With r2SCAN, we obtain for Dy2HoO6Rb3 in #12 (remark: 4f levels left out) a calculated energy band gap of 4.09 eV.
With HSE06, we obtain for strontium hydride fluoride in #129 a calculated energy band gap of 4.00 eV.
Calculations on BaPd2F8 in C2/m with HSE06 yield a calculated energy band gap of 3.22 eV.
With HSEsol, we obtain for a 2D slab of copper(II) tetracyanoborate in #12 (1L nanosheet) a calculated energy band gap of 4.62 eV.
Calculations on C3TaTi5 in #146 with PBEsol yield a calculated energy band gap of 0.00 eV.
With WC, we obtain for Pb2S4SnZn in #123 (remark: doubtful: the gap is so narrow that the bands may be crossed or inverted) a calculated energy band gap of 0.04 eV.
With HISS+SOC, we obtain for C4H5IN2O in #2 (ε_biax = -4.5% in the (010) plane, all other strains zero) a calculated energy band gap of 5.15 eV.
With r2SCAN, we obtain for CrFe5Ir6 in #71 a calculated energy band gap of 0.00 eV.
With HSE06, we obtain for a random alloy of In0.889Al0.111As in F-43m a calculated energy band gap of 0.67 eV.
Calculations on CuLaRbSe3 in #63 with HSE06 yield a calculated energy band gap of 0.49 eV.
With HSE06, we obtain for AgNaO8Tc2 in #164 a calculated energy band gap of 3.44 eV.
With HSE06, we obtain for CaS4Sn2Sr in #10 a calculated energy band gap of 1.76 eV.
Calculations on a 2D slab of S4Se2Sn3 in #12 (1L nanosheet) with LDA yield a calculated energy band gap of 0.92 eV.
With HSE06+D3(BJ), we obtain for Er2CCl2 in P-3m1 a calculated energy band gap of 1.44 eV.
Calculations on SmRu2CP in Cmcm with r2SCAN (remark: 4f levels left out) yield a calculated energy band gap of 0.00 eV.
With HSE06, we obtain for AlLuSe4Zn in #82 a calculated energy band gap of 3.46 eV.